Simulation summary

crystal	space group	functional	remark	undoped conductivity σ divided by scattering time τ at 300 K [×10¹⁸ per Ω m s]	undoped conductivity σ divided by scattering time τ at 600 K [×10¹⁸ per Ω m s]	undoped conductivity σ divided by scattering time τ at 900 K [×10¹⁸ per Ω m s]
trigonal Zn$_2$Cu$_2$Mg$_3$P$_4$	P$\bar{3}$m1	r2SCAN + spin-orbit coupling	The undoped crystal's own electrons and holes change the coefficient by 10 μV/K or more up to 10²⁰ per cm³ at 300 K, up to 10²⁰ at 600 K and up to 10²⁰ at 900 K, and the second set's often at heavier doping and lower temperature too. Those values, of which some even have their sign reversed, hang on the overlap, and on giving electrons and holes the same relaxation time. r2SCAN can close a real gap. HSE06 gives these bands a gap of 0.13 eV	14	18	22